With r²SCAN+rVV10, we obtain for a trigonal Co2AlSi2(01-11)/orthorhombic Na2PtO2(001) junction a shortest distance across of 1.85 Å and an interface dipole of 3.13 eV.
With r²SCAN+rVV10, we obtain for a cubic TiRu(110)/cubic NaF(100) junction a shortest distance across of 2.23 Å and an interface dipole of 2.87 eV.
Calculations on a hexagonal Zr3Al3C5(0001)/cubic C(111) junction with r²SCAN+rVV10 yield a shortest distance across of 2.02 Å.
With r²SCAN+rVV10, we obtain for a MAX-phase Ti2AlN(0001)/cubic ZrO2(111) junction a shortest distance across of 2.01 Å and an interface dipole of 1.34 eV.